Simulation summary

Within HSE06, MnCu2TlCl8 in P-1 is found to have a calculated lowest direct bandgap of 1.71 eV and a calculated E_g (with SOC) of 1.61 eV.
Within r2SCAN, Al2Y3 in P4/mbm is found to have a PDOS(E_F) of yttrium 4d orbitals per eV per atom of Y of 0.91 and a PDOS(E_F) of aluminum 3p orbitals per eV per atom of Al of 0.49.